Calculated properties

compound  theory  calculated bandgap of ZrSeS [eV]  calculated bandgap of ZrS2 [eV]
ZrS2/ZrSeS bilayer  HSE06 with r2SCAN's spin-orbit shift  1.38  1.98